Computed values

Sr2RhIr3Sn4 (space group P-4m2)
functional: r²SCAN
volume of the conventional unit cell: 222.5 Å³
number of formula units Z: 1

SrGaAlTe4 (space group P4/nbm)
functional: GGA-PBEsol
cell volume V: 445.0 Å³
number of atoms in the cell: 14

LaYMgO4 (space group P2_1/c)
functional: r²SCAN
cell volume V: 396.2 Å³
number of formula units Z: 4

CuPSe (space group Pmn21)
functional: HISS
volume of the conventional unit cell: 106.9 Å³
number of atoms in the cell: 6
volume per atom: 17.81 Å³